compound; space group; method; remark; result
monoclinic WV₂TiSi₂; Pm; HSE06 hybrid DFT; -; "unit cell volume 82.81 Å³; number of formula units Z 1"
cubic GaAuRb₂F₆; Fm3̄m; DFT (PBEsol); -; "unit cell volume 662.1 Å³; number of formula units Z 4"
monoclinic Ga₅Co₄Mn₃; P2/m; r2SCAN meta-GGA; -; "unit cell volume 153.4 Å³; number of formula units Z 1"
KHI2; I4/mcm; PET-OMat-S (machine-learned potential); -; "unit cell volume 592.9 Å³; number of atoms in the cell 16; volume per atom 37.06 Å³"
monoclinic ReLu₂O₅; C2/m; r2SCAN meta-GGA; -; unit cell volume (32 atoms) 405.1 Å³
orthorhombic Ga₃As₂Sb; Pmn2₁; DFT (PBEsol); -; "unit cell volume (Z = 2) 294.6 Å³; volume per atom 24.55 Å³"
tetragonal PdZr₂H₂; I4/mmm; r2SCAN meta-GGA; -; "unit cell volume 129.2 Å³; number of atoms in the cell 10"
cubic Co₄Al₃Ti; Im3̄m; EAM (force field); -; "unit cell volume 215.4 Å³; number of atoms in the cell 16"
monoclinic Al₈GaInAs₄Sb₆; Pm; r2SCAN meta-GGA; -; "unit cell volume 544.6 Å³; number of formula units Z 1"
cubic Ag₃ScC; Pm3̄m; SCAN; -; unit cell volume (5 atoms) 80.69 Å³
triclinic Hf₃H₂F₁₀; P1̄; r2SCAN meta-GGA; -; "unit cell volume 353.4 Å³; number of formula units Z 2; volume per atom 11.78 Å³"
monoclinic In₄AgCo₂Ti₄; P2/m; DFT (PBEsol); -; unit cell volume (11 atoms) 188.3 Å³
monoclinic Ga₄Te₅Se; Cm; rVV10; -; "unit cell volume 629.1 Å³; number of formula units Z 2"
tetragonal Pb₂Cu₂Ce; I4/mmm; HSE06 hybrid DFT; -; "unit cell volume 231.7 Å³; number of formula units Z 2"
Y2CrTeO8; Cmmm; DFT (PBEsol); -; unit cell volume (Z = 2) 302.3 Å³
monoclinic Al₅BN₃P₃; Cm; DFT (PBEsol); -; unit cell volume (24 atoms) 331.7 Å³
Ba3CaCo2Na2N2; Fmmm; r2SCAN meta-GGA; -; "unit cell volume 950.6 Å³; number of formula units Z 4"
Cd2Zn2Te3Se; R3m; DFT (PBEsol); -; "unit cell volume (hexagonal axes) 708.6 Å³; number of formula units Z 3; volume per atom 29.52 Å³"
MgZn2As2; P-3m1; r2SCAN meta-GGA; -; "unit cell volume 95.00 Å³; number of formula units Z 1"
orthorhombic Au₃Tm; Pmmn; rev-vdW-DF2; -; "unit cell volume 153.4 Å³; number of atoms in the cell 8; volume per atom 19.17 Å³"
Ni8Cu3Ga4Ge4; Amm2; r2SCAN meta-GGA; -; unit cell volume (38 atoms) 497.0 Å³
orthorhombic CdNaCsTe₂; Cmme; HSEsol; -; unit cell volume (20 atoms) 732.2 Å³
tetragonal Ni₂Co₅Mn; I4/mmm; r2SCAN+rVV10; -; "unit cell volume 175.5 Å³; number of atoms in the cell 16"
monoclinic Cd₇S₄TeSe₂; Cm; Stillinger-Weber (force field); -; "unit cell volume 750.8 Å³; number of formula units Z 2"
monoclinic Cu₂Ge₃O₈; C2/m; HSE06 hybrid DFT; not the ground state; unit cell volume (26 atoms) 267.7 Å³
tetragonal RbNaS₂H₂; I4/m; r2SCAN meta-GGA; -; "unit cell volume 507.4 Å³; number of formula units Z 4"
monoclinic Ru₂W₃Si₁₀; C2/m; DFT (PBE); -; "unit cell volume 404.9 Å³; number of atoms in the cell 30"
trigonal Sc₂BiLaO₆; P3m1; DFT (PBE); -; unit cell volume (10 atoms) 140.1 Å³
orthorhombic PtLa₂Se; Cmcm; r2SCAN meta-GGA; -; "unit cell volume 435.5 Å³; number of atoms in the cell 16"
Bi2MoO6; Pca21; r2SCANh; -; unit cell volume (Z = 4) 500.0 Å³
open-framework Si (Si24); Cmcm; DFT-LDA; -; unit cell volume (24 atoms) 505.3 Å³
monoclinic AlSc₄YN₆; Cm; DFT (PBEsol); -; "unit cell volume 271.9 Å³; number of formula units Z 2"